Computed values

Crystal	Space group	Functional	Remark	Net moment [μB/formula unit]
spinel tricobalt tetraselenide	Fd$\bar{3}$m	PBE	doubtful	0.19